Calculated properties

formula	symmetry	functional	volume [Å³/atom]
PdZrO3	P-1	DFT-r2SCAN	14
Ag4In	C2/m	DFT (LDA)	17
Y6SnP2Te3	C2/m	r2SCAN+rVV10	27
CaAuSi	P63/mmc	DFT-r2SCAN	22